According to SCAN+rVV10, WRu2Ir (Cmcm) has a cell volume V of 221.2 Å³, a number of atoms in the cell of 16 and a volume per atom of 13.82 Å³. At the r2SCAN+U level, FeCuRbF7 (Pc) shows a cell volume V of 277.2 Å³ and a number of formula units Z of 2. According to PBEsol, Ca3Ni2Ge3 (Cmcm) has a unit cell volume of 616.6 Å³ and a number of atoms in the cell of 32. At the HSEsol level, VCa15Sr8Sb16 (Cm) shows a volume of the conventional unit cell of 2797 Å³ and a number of atoms in the cell of 80.